Calculated properties

According to r2SCAN shifted to the HSE06 gap, Sr2NF (space group Fd-3m) has a refractive index in the long-wavelength limit of 2.06, an electronic part of the relative permittivity (ε_el) of 4.23, a n at 589 nm of 2.20, a threshold energy for direct absorption of 1 per micrometer of 2.55 eV, a calculated absorption onset relative to the band gap of 0.09 eV and a threshold energy for direct absorption of 10 per micrometer of 3.13 eV.
According to r2SCAN+rVV10, BaIn2P2 (space group P21/c) has an effective mass of electrons of 0.53 mₑ.
According to HSE06+SOC, electrons in the conduction band of TlHPO3 (space group P21/c) has a Seebeck coefficient at 600 K and a carrier concentration of 1e+18 cm⁻³ of -664 μV K⁻¹, a Seebeck coefficient at 600 K and a carrier concentration of 1e+19 cm⁻³ of -466 μV K⁻¹, a Seebeck coefficient at 600 K and a carrier concentration of 1e+20 cm⁻³ of -273 μV K⁻¹ and a Seebeck coefficient at 600 K and a carrier concentration of 1e+21 cm⁻³ of -104 μV K⁻¹.
According to r2SCAN, PS2 (space group P-3m1) (spin-orbit: if heavy) has a logarithmic moment ω_log of the Eliashberg spectral function at the r2SCAN level, after any spin-orbit correction of 19.0 meV, an intrinsic London penetration depth from r²SCAN, with any correction for spin-orbit coupling of 60 nm, a clean-limit coherence length (r2SCAN, with any SOC correction) of 37 nm, a r2SCAN pairing gap variation over the Fermi surface, with spin-orbit correction if any of 83 % and a λ⟨ω²⟩ (r2SCAN, with any SOC correction) of 483 meV².
According to r2SCAN, Fe2NiH (space group P-3m1) has a site magnetic moment (max.) of 2.61 Bohr magnetons, a magnetization of 1.99 T, an abs((N_↑ − N_↓)/(N_↑ + N_↓)) at E_F of 58 % and an energy change from FM to the most stable non-FM ordering of 39 meV per magnetic atom.
At the r2SCAN level, TaFe2Ni (space group P4/mmm) shows a mean Bader charge on tantalum atoms of 1.09 e, a mean Bader charge on iron atoms of -0.21 e and a mean Bader charge on nickel atoms of -0.68 e.
At the r2SCAN+rVV10 level, amorphous La53Hf23Zr17Si7 oxide (remark: a learned potential made the glass; this method failed its lab check; its conductivities tend to be low) shows a 100 K thermal conductivity by the Allen-Feldman (AF) method of 0.393 W/(m K), a 150 K thermal conductivity by the Allen-Feldman (AF) method of 0.526 W/(m K), a 200 K thermal conductivity by the Allen-Feldman (AF) method of 0.618 W/(m K), a 250 K thermal conductivity by the Allen-Feldman (AF) method of 0.681 W/(m K), a 400 K thermal conductivity by the Allen-Feldman (AF) method of 0.776 W/(m K) and a 500 K thermal conductivity by the Allen-Feldman (AF) method of 0.803 W/(m K).
At the r2SCAN+rVV10 with HSE06 band edges level, oxygen incorporated on the tellurium sublattice (O_{Te}) in ZrGeTe4 (space group Cmc21) (site 4a at 0 0.22 0.42, in the growth that favours it most) shows a formation energy with the Fermi level at midgap of 1.69 eV.
At the r2SCAN+rVV10+SOC level, MgHg2ZnS4 (space group I-42m) shows a mean atomic volume of 23.0 A^3/atom.
According to HSE06, C on P's site in GeP2 (space group Pbam) (site 4h at 0.05 0.9 0.5) has an acceptor ionization energy (0/-) of 0.74 eV and an acceptor level (0/-) below E_c of 0.90 eV.
According to r2SCAN with HSE06 band edges, platinum on the sodium site (Pt_{Na}) in Na2PtSe2 (space group Cmc21) (site 4a at 0 0.06 0, in the growth that favours it most) has a defect formation energy of the +3 charge state for E_F at the valence band edge of 1.25 eV, a defect formation energy of the +2 charge state for E_F at the valence band edge of 1.15 eV, a defect formation energy of the +1 charge state for E_F at the valence band edge of 0.70 eV, a defect formation energy of the 0 charge state for E_F at the valence band edge of 1.30 eV and a defect formation energy of the -1 charge state for E_F at the valence band edge of 2.53 eV.
According to BLYP, the (1 1 0) surface plane of FeRhPd (space group P4/nmm) (5.7 Å film) has a magnetic moment of 1.23 Bohr magnetons per atom.
According to r2SCAN, LaSc(BO3)2 (space group R-3) has a mean atomic volume of 11.8 A^3/atom.
At the r2SCAN+rVV10 with HSE06 band edges level, Fe on W's site in W7MoSe16 (space group P-6m2) (site 3k at 0.83 0.17 0.5) shows a ZPL energy for hole capture by the -1 charge state of 0.88 eV, a Franck-Condon shift d_FC for capture of a hole by a center of charge -1 of 0.10 eV, a ⟨ħω⟩ (h⁺ capture, initial q = -1) of 17 meV, a lower bound on the electron–phonon coupling strength (Huang–Rhys S) for hole capture at defect charge -1 of 5.7, a ΔE_b (classical, nonradiative hole capture, q = -1) of 1.56 eV and an E_em (radiative h⁺ capture, initial charge -1) of 0.78 eV.
At the Boltzmann equation in r2SCAN+rVV10, with Pb's mass set to 118.7 level, Pb2P2Se6 (space group P21/c) (temperature: 300, mass of: Pb, mass: 118.7) shows an average lattice thermal conductivity at 300 K (BTE, r2SCAN) with the atomic mass of one element changed of 0.46 W/(m K), a lattice thermal conductivity along the most conductive direction at 300 K (BTE, r2SCAN, atomic mass of one element changed) of 0.53 W/(m K), a smallest principal component of the lattice thermal conductivity tensor at 300 K from the Boltzmann transport equation with r²SCAN and a modified mass for one element of 0.43 W/(m K), a ratio of maximum to minimum directional lattice thermal conductivity at 300 K from the Boltzmann transport equation with r2SCAN and an altered atomic mass for one element of 1.23, an isotopically pure average lattice thermal conductivity at 300 K (r2SCAN, BTE, one element's mass changed) of 0.47 W/(m K) and a mean relative phonon linewidth at 300 K (BTE, r2SCAN, one element's mass changed) of 6.04 %.
According to r2SCAN+rVV10, Fr2CuAmCl6 (space group Fm-3m) has a calculated VBM–CBM gap of 0.00 eV.